zinc-blende GaAs (F-43m, #216); PET-OMat-S (machine-learned potential); unit-cell volume (Z = 4): 190.6 Å³
Mn3FeGe2 (Ibam); r2SCAN; volume of the unit cell (Z = 4): 349.7 Å³
marcasite-type FeSe2 (Pnnm); r2SCAN; unit-cell volume (6 atoms): 98.58 Å³
ordered Mg0.75Cd0.25Se (P-4m2, #115); PBEsol; conventional cell volume (8 atoms): 212.8 Å³; volume per atom: 26.60 Å³
Ta7Ni (Im-3m, #229); PET-OMat-S (machine-learned potential); unit cell volume (Z = 2): 277.6 Å³
VCoSb (F-43m); r2SCAN; unit cell volume (Z = 4): 196.6 Å³
Pb3Ti2SiO9 (P4/mmm, #123); PET-OMat-S (machine-learned potential); unit cell volume: 178.6 Å³; number of formula units Z: 1
RbReN2 (Cmce, #64); r2SCAN; conventional cell volume: 634.2 Å³; number of atoms in the cell: 32
AgIn3Se5 (P1); r2SCAN+rVV10; cell volume: 251.5 Å³; number of atoms in the cell: 9
ordered Ta1.5Nb0.5Mo (P4/mmm, #123); r2SCAN; unit cell volume (6 atoms): 102.7 Å³; volume per atom: 17.11 Å³
Zr6CuAg (Pm-3, #200); HSE06; unit-cell volume: 166.5 Å³; number of formula units Z: 1; volume per atom: 20.81 Å³
alpha-WCl6; r2SCAN+rVV10; unit-cell volume (hexagonal axes, 21 atoms): 527.7 Å³
In3P2As (I-4m2); PET-OMAD-S (machine-learned potential); volume of the conventional unit cell: 315.8 Å³; number of atoms in the cell: 12; volume per atom: 26.32 Å³
NaSmP2S6 (P21/c, #14); PBE; cell volume V (40 atoms): 919.2 Å³; volume per atom: 22.98 Å³
Ag3Mn(IO3)6 (P-1, #2); r2SCAN; volume of the unit cell: 416.1 Å³; number of atoms in the cell: 28; volume per atom: 14.86 Å³
Fe7CoMnNi5 (P4mm, #99); MACE-MPA-0 (machine-learned potential); volume of the conventional unit cell (14 atoms): 159.0 Å³